DFT results

At the DFT (PBEsol) level, Mn4NiPd4 [I4/mmm] (remark: another spin order may be lower) shows a net magnetic moment of 16.18 μB/formula unit.

According to r2SCAN+U, Mn4O9Ta2 [P-3c1] has a magnetic moment of 0.00 μB per formula unit.